Computed values

When tetragonal TlInSe2 [#140] is calculated with DFT-r2SCAN, the net magnetic moment is 0.00 μB/atom.

When Fe1 K1 O2 [#33] is calculated with HSE06, on the structure from r²SCAN+U, of the electrons alone, at long wavelengths, the birefringence is 0.012 and the refractive index is 1.861.